tetragonal La3Ni2C6 (I4/mmm, #139) / HSE06 / unit cell volume (22 atoms): 329.6 Å³
tetragonal In3P2As (P-4m2, #115) / PBEsol / volume of the conventional unit cell (Z = 2): 315.4 Å³
Ag2IrNiCu2Al2 (P-4m2) / r²SCAN / unit cell volume (8 atoms): 109.5 Å³
Ba12CuRu3O28 (P1) / r²SCAN / volume of the conventional unit cell (Z = 1): 695.2 Å³
trigonal Ra2Ni2Cu (P-3m1, #164) / r²SCAN / conventional cell volume: 147.7 Å³ / number of atoms in the cell: 5
orthorhombic ScNi4Be (Cmmm, #65) / r²SCAN / conventional cell volume (12 atoms): 142.3 Å³
Ta2NbRu3 (P4/mmm) / PET-MAD-S 1.6 (machine-learned potential) / unit cell volume (6 atoms): 95.34 Å³
body-centered tetragonal In / PBEsol / volume of the conventional unit cell: 51.29 Å³ / number of atoms in the cell: 2
trigonal HfNbInC (P-3m1, #164) / r²SCAN / unit cell volume: 133.4 Å³ / number of formula units Z: 2
tetragonal Mg3Pt2In (P4/mmm, #123) / r²SCAN+SOC / conventional cell volume (Z = 1): 106.3 Å³ / volume per atom: 17.71 Å³
zinc-blende SnGe / optB88-vdW / conventional cell volume: 238.6 Å³ / number of atoms in the cell: 8 / volume per atom: 29.82 Å³
triclinic SrMo2SnAs6 (P-1, #2) / r²SCAN / volume of the conventional unit cell (Z = 4): 926.8 Å³
trigonal B2NAs (P3m1, #156) / SevenNet-l3i5 (machine-learned potential) (remark: doubtful: it relaxed to a cell whose proportions differ from the given one's by over 8%) / unit cell volume: 36.80 Å³ / number of atoms in the cell: 4 / volume per atom: 9.201 Å³
InAlO3 (R3c) / PBE / volume of the conventional unit cell (hexagonal axes, Z = 6): 317.4 Å³
PbCl2-type BaI2 / SCAN / cell volume V: 513.8 Å³ / number of atoms in the cell: 12
CsRb3Au2Bi2 (Pm) / r²SCAN / cell volume V (8 atoms): 328.3 Å³ / volume per atom: 41.04 Å³
orthorhombic Ba2BiSb2 (Immm, #71) / PBE / volume of the conventional unit cell (10 atoms): 375.1 Å³
rhombohedral Zn3GaAlO6 (R3m, #160) / BEEF-vdW / unit cell volume (hexagonal axes): 376.2 Å³ / number of atoms in the cell: 33
orthorhombic La3Mn2Sn7 (Cmmm, #65) / r²SCAN / cell volume: 637.0 Å³ / number of atoms in the cell: 24
orthorhombic Sr2Ag2InH4 (Immm, #71) / r²SCAN / unit cell volume: 315.7 Å³ / number of atoms in the cell: 18
NaCuZrTe3 (Pnma) / r²SCAN+D3(BJ) / cell volume V (24 atoms): 640.8 Å³
monoclinic Ti6C3N2 (C2/m, #12) / r²SCAN / volume of the unit cell (Z = 2): 237.2 Å³
hexagonal LaCl3 (P63/m, #176) / r²SCAN / unit cell volume: 216.0 Å³ / number of atoms in the cell: 8
monoclinic B3O2F5 (P21, #4) / r²SCAN / unit cell volume (20 atoms): 230.6 Å³